Calculations on ScPtAs (F-43m) with r2SCAN yield a magnetic moment of 0.00 μB/formula unit. With r2SCAN, we obtain for Sr2Ca2FePtO8 (Amm2) (remark: another spin order may be lower) a net magnetic moment per formula unit of 4.14 μB. Calculations on Cs4Y3NpS8 (R-3m) with r²SCAN+rVV10 yield a total magnetic moment per formula unit of 0.00 μB. Calculations on ScAl3C3 (P63/mmc) with HSE06 yield a net magnetic moment of 0.00 μB/formula unit. Calculations on Ag3SbTe2S2 (C2) with r²SCAN+rVV10 yield a total spin moment of 0.00 μB per formula unit. With r2SCAN, we obtain for Gd3ScN (Pm-3m) (remark: another spin order may be lower) a magnetic moment of 24.26 μB/formula unit. Calculations on BaGa5Si3 (Cm) with r2SCAN yield a total spin moment of 0.00 μB/formula unit. Calculations on La3Ag4In4 (Immm) with r2SCAN yield a net magnetic moment of 0.00 μB/formula unit. With HSE06, we obtain for hexagonal La2O2S a magnetic moment of 0.00 μB/formula unit. With r2SCAN, we obtain for CoZr4N5 (I4/m) (remark: not the ground state) a total magnetic moment of 2.42 μB/formula unit. With r²SCAN+rVV10, we obtain for CsCuAu2S2 (Cmcm) a magnetic moment of 0.00 μB per formula unit. Calculations on Mn3Fe3GaBi (P-6m2) with PBE (remark: another spin order may be lower) yield a net magnetic moment per formula unit of 11.63 μB. With r²SCAN+rVV10, we obtain for Tl3AsS4 (Pnma) a magnetic moment of 0.00 μB per formula unit. Calculations on LuBN2 (R-3c) with r2SCAN yield a net magnetic moment of 0.00 μB/formula unit. With r²SCAN+U, we obtain for BeMnCl4 (I-42m) a magnetic moment of 0.00 μB per formula unit. Calculations on Mn3Fe7B10 (Pccn) with r2SCAN yield a net moment of 19.98 μB/formula unit. With HSE06, we obtain for PbLuCuSe2S (Pnma) a total spin moment of 0.00 μB per formula unit. Calculations on Pt4NiCo5 (Cmmm) with HSE06 (remark: another spin order may be lower) yield a magnetic moment of 13.53 μB per formula unit. Calculations on CaIrCuH6 (R3m) with r2SCAN yield a net moment per formula unit of 0.00 μB. With r2SCAN, we obtain for Na5Ca3Pd (P-62m) a magnetic moment per formula unit of 0.00 μB. Calculations on SrCoOS (Pmmm) with PBE (remark: doubtful; another spin order may be lower) yield a magnetic moment of 2.21 μB per formula unit. With r²SCAN+rVV10, we obtain for CdIn4P4S (R3m) a magnetic moment per formula unit of 0.00 μB. With r2SCAN, we obtain for Rh2Ir3 (I4/mmm) a magnetic moment of 0.00 μB per formula unit. Calculations on Si2O3I2 (P321) with r²SCAN+rVV10 yield a net magnetic moment of 0.00 μB per formula unit.